Calculated properties

- orthorhombic ordered K0.2Na0.8Cl [Immm]: r²SCAN formation energy -2.10 eV per atom
- monoclinic K2PuOs3O12 [C2]: r²SCAN formation energy -1.67 eV per atom
- orthorhombic C5H9O4PS [Pna21]: r2SCAN+rVV10 formation energy -0.55 eV per atom
- monoclinic Ag3MoBr2Cl6 [C2/m]: r2SCAN+U+rVV10 formation energy -0.74 eV per atom